First-principles data

- mitscherlichite (K2CuCl4·2H2O), (100) face, top layer 2 Cl, then 2 H, from the bulk band edges: hybrid DFT (HSE06) CBM depth below vacuum 5.30 eV
- SrHOBr in C2/m, (010) surface, 8.5 Å film: HISS CBM depth below vacuum 1.40 eV
- (10-1) monoclinic RbVO2(SeO4)·3H2O surface in P2_1, monoclinic, top layer a half-occupied layer of Rb2O2, then H, from the bulk band edges: hybrid DFT (HSE06) CBM depth below vacuum 3.33 eV
- S4Sb6Te5, sheet: hybrid DFT (HSE06) (remark: doubtful) CBM depth below vacuum 4.21 eV
- (001) cubic Na3NbSe4 surface in I-43m, cubic, 7.4 Å film: TASK CBM depth below vacuum 3.76 eV
- (111) normal spinel Mg2O4Ti surface, top layer a half-occupied layer of Mg, then 4 O, from the bulk band edges: DFT (r2SCAN) CBM depth below vacuum 0.17 eV
- (10-11) rhombohedral Cl8Mn3Na2 surface in R-3m, rhombohedral, top layer Na, then 2 Cl, from the bulk band edges: r²SCAN+U CBM depth below vacuum 2.40 eV
- (10-10) hexagonal BaH3NaPd surface in P6_3/mmc, hexagonal, top layer BaPdH, then 2 H, from the bulk band edges: hybrid DFT (HSE06) CBM depth below vacuum 1.18 eV
- (11-20) wurtzite GaN surface in P6_3mc, hexagonal, top layer GaN, then GaN, from the bulk band edges: hybrid DFT (HSE06) CBM depth below vacuum 3.26 eV [experimental value: GaN (wurtzite, P63mc): surface electron affinity 4.1 eV (298 K)]
- C10H8Br4CdN2 in P21/c, (11-2) surface, ending in H (out of C5H4Br) over CH (out of C3NH2), CBr (out of CdC4H2Br2), C (out of C3NH2), C2H (out of C5H4Br), N, HBr (out of HBr2) and Cd, from the bulk band edges: hybrid DFT (HSE06) CBM depth below vacuum 2.63 eV
- (100) tetragonal GaNbO6Sr2 surface in I4/m, tetragonal, 11.1 Å film: N12 CBM depth below vacuum 2.89 eV
- (100) monoclinic O5SiSnSr surface in C2/c, monoclinic, top layer O, then O and SrSnSiO, from the bulk band edges: hybrid DFT (HSE06) CBM depth below vacuum 2.62 eV
- (001) monoclinic O8TaTi3 surface in P2, monoclinic, top layer 2 O, then Ta, from the bulk band edges: hybrid DFT (HSE06) CBM depth below vacuum 3.16 eV
- (101) monoclinic Al2GaN3 surface in Cm, monoclinic, top layer Al3N3, then Ga2AlN3, from the bulk band edges: DFT (r2SCAN) CBM depth below vacuum 2.20 eV
- (001) monoclinic O3Sr2Zn surface in C2/c, monoclinic, 17.7 Å film: DFT (LDA) CBM depth below vacuum 2.71 eV
- (10-10) trigonal BaNbO6V surface in P3, trigonal, top layer a half-occupied layer of BaO2, then Nb, from the bulk band edges: hybrid DFT (HSE06) CBM depth below vacuum 3.24 eV
- Hg5O4Cl2 in Ibam, (130) surface, ending in Cl (out of Hg2Cl) over Cl, HgO2, 2 O, Hg, 2 Hg (out of Hg2Cl) and 2 Hg, from the bulk band edges: DFT (r2SCAN) CBM depth below vacuum 6.22 eV
- (101) tetragonal Ag2BGaSe4 surface in I-4, tetragonal, top layer Se, then B, from the bulk band edges: hybrid DFT (HSE06) CBM depth below vacuum 4.25 eV
- (21-30) hexagonal Ca3InNa3P4 surface in P6_3mc, hexagonal, top layer Na (out of NaCa), then Ca, Na (out of NaInP), P, P, NaCa, P, InP (out of NaInP), Ca (out of NaCa) and NaCa, from the bulk band edges: hybrid DFT (HSE06) CBM depth below vacuum 1.16 eV
- (210) cubic BeTe4Zn3 surface in P-43m, cubic, top layer Be (out of ZnBe), then Te, a half-occupied layer of Zn and Te, from the bulk band edges: hybrid DFT (HSE06) CBM depth below vacuum 2.63 eV
- (001) monoclinic Ge3S2Se surface in P2_1/m, monoclinic, top layer Se, then Ge, from the bulk band edges: r²SCAN+rVV10 CBM depth below vacuum 4.32 eV
- CaFe2Ti2(PO4)6 in R3, (01-12) surface, ending in CaO (out of CaO3) over O, from the bulk band edges: DFT (r2SCAN) CBM depth below vacuum 6.63 eV
- (110) orthorhombic F4FeMg surface in Cmmm, orthorhombic, top layer F, then Fe, from the bulk band edges: r²SCAN+U CBM depth below vacuum 3.44 eV
- Cu2ZnSiTeSe3 in Cm, (11-1) surface, ending in half a plane of Zn over Se, from the bulk band edges: hybrid DFT (HSE06) CBM depth below vacuum 4.17 eV
- (010) orthorhombic F3La surface in Pmmn, orthorhombic, top layer a half-occupied layer of F, then LaF, from the bulk band edges: DFT (r2SCAN) CBM depth below vacuum 2.46 eV
- Cu5O2(AsO4)2 in P-1, (111) surface, ending in O over O, from the bulk band edges: DFT (r2SCAN) CBM depth below vacuum 6.63 eV
- (201) olivine-type Mg2S4Si surface, top layer S, then a half-occupied layer of Mg, MgS and S, from the bulk band edges: DFT (r2SCAN) CBM depth below vacuum 3.00 eV
- (010) monoclinic ordered Cd0.8Hg0.2S0.6Te0.4 surface in Cm, monoclinic, 8.6 Å film: DFT (r2SCAN) CBM depth below vacuum 4.05 eV
- (010) monoclinic LuO9Ru3 surface in P2_1/m, monoclinic, top layer 0.5 O (out of LuO3), then 2 O, from the bulk band edges: hybrid DFT (HSE06) CBM depth below vacuum 5.42 eV
- CsSbF4 in Pbam, (110) surface, ending in Cs over F, from the bulk band edges: DFT (r2SCAN) CBM depth below vacuum 0.88 eV
- (021) orthorhombic Cu3Se2Te2V surface in Cmm2, orthorhombic, top layer 3 Cu, then Se, from the bulk band edges: hybrid DFT (HSE06) CBM depth below vacuum 4.86 eV
- (010) monoclinic CuSbSe3Sn surface in P2_1/m, monoclinic, 6.0 Å film: hybrid DFT (HSE06) CBM depth below vacuum 4.04 eV